formula & space group & method & result \\
\hline
BaGa$_{2}$I$_{6}$ & R3 & HSE06, with r2SCAN's spin-orbit correction & theoretical bandgap of the photodiode absorber 3.35 eV \\
NOBr & P2$_{1}$/c & r2SCAN+rVV10 & electron effective mass at 6° from the c axis 1.1 m_e; m$_{e}$* along b 3.2 m_e; effective electron mass at 6° to the a* axis 4.6 m_e \\
monolayer PtSe2 on Pd(100) & - & r2SCAN+rVV10 & energy per unit area to separate the interface into unrelaxed slabs 1.83 J/m²; interlayer spacing at the contact 2.15 Å; contact work function 5.17 eV; vacuum level shift on adding the 2D layer -0.0766 eV \\
YCuO2 & C2/m & SevenNet-0+D3(BJ) (machine-learned potential) & volume 15.4 Å^3/atom \\